Computed values

Task: estimate the PBEsol result for LaNbC2 (R-3m, #166).
Answer: unit-cell volume (hexagonal axes, 12 atoms) 171.0 Å³

Q: What does HSE06 give for Re3BeAlSi4 (Cm, #8)?
A: The unit-cell volume is 226.8 Å³, the number of atoms in the cell is 18 and the volume per atom is 12.60 Å³.

Task: estimate the LDA result for gamma′-GaSe.
Answer: unit-cell volume (hexagonal axes, Z = 6) 282.7 Å³ and volume per atom 23.56 Å³

Q: What does LDA give for TiVSi4 (Amm2, #38)?
A: The unit-cell volume (Z = 2) is 157.0 Å³.

Q: What does HSE06 give for Ca4OS3 (Pmn2_1, #31)?
A: The unit-cell volume is 404.1 Å³ and the number of formula units Z is 2.

Task: estimate the r2SCAN result for Mn6OsIr6 (I4/mmm).
Answer: unit-cell volume 358.5 Å³, number of atoms in the cell 26 and volume per atom 13.79 Å³

Q: What does SevenNet-0 (machine-learned potential) give for Ba2RuZnO6 (Fm-3m, #225) (remark: not the ground state)?
A: The unit-cell volume (40 atoms) is 547.5 Å³.

Task: estimate the HSEsol result for CoCO3 (R-3c).
Answer: unit-cell volume (hexagonal axes) 271.5 Å³ and number of formula units Z 6